Simulation summary

Q: What does PET-OMat-S (machine-learned potential) give for In₃Te (No. 62)?
A: The volume of the unit cell is 478.0 Å³ and the number of formula units Z is 4.

Task: estimate the r2SCAN result for BaSnO₃ (No. 14).
Answer: cell volume (20 atoms) 302.8 Å³